Computed values

At the r²SCAN+rVV10 level, Cu2HgSiTe2Se2 (space group C2) shows an electron mass (at 21° from the normal to the ab plane) of 0.071 m_e, an electron mass (along b) of 0.083 m_e and an electron mass (at 21° from a) of 0.097 m_e.

At the r²SCAN+rVV10 level, OsOBr2 (space group Immm) shows an electron mass (along a) of 0.088 m_e, an electron mass (along b) of 8.4 m_e and an electron mass (along c) of 42 m_e.

According to r²SCAN+rVV10, C6H2K2N2O4 (space group Pnma) has an electron mass (along c) of 1.8 m_e, an electron mass (along a) of 2.0 m_e and an electron mass (along b) of 2.7 m_e.

At the r²SCAN+U level, Ba2Ta3WO12 (space group R-3m) shows an electron mass (in the ab plane) of 3.7 m_e and an electron mass (along c) of 1.5 m_e.